Sc4CS2 (Cmmm); DFT-PBEsol; lowest zone-center optical phonon frequency (negative if imaginary): 165.5 cm^-1; dimensionless electron–phonon coupling λ$_{el}$-ph: 0.242; mean free path of electrons at 300 K: 7.407 nm
Rb3InNp3S8 (R-3m); r2SCAN+rVV10; site-projected magnetic moment of Np: 3.43 μB
BaCa3Se4 (R-3m), (01-18) surface; r2SCAN+rVV10; VBM depth below vacuum: 4.76 eV
BeO (P42/mnm), -1% biaxial strain in the (110) plane; evGW@r2SCAN; calculated band gap E$_{g}$: 11.17 eV; vs experiment: unstrained BeO (P63mc): band gap = 10.59 eV (ground-state structure, not zinc-blende)
Co$_{2}$Cu$_{3}$Ni (P3m1, #156); DFT-PBEsol; mean atomic volume: 10.9 Å3/atom
Bi$_{2}$Pb$_{3}$Se$_{4}$Te$_{2}$ (R-3m, #166); HSE06+D3; ΔH$_{f}$: -0.48 eV atom⁻¹
C$_{13}$H$_{7}$Cl$_{3}$O$_{2}$ (P-1, #2); r2SCAN+rVV10; single-crystal elastic constant C45: -0.1 GPa; single-crystal elastic constant C46: -1.5 GPa; single-crystal elastic constant C56: 2.9 GPa
I$_{6}$InK$_{2}$Tl$_{3}$ (C2, #5); PET-OMAD-S (machine-learned potential); lowest zone-center optical phonon frequency (negative if imaginary): 19.00 cm^-1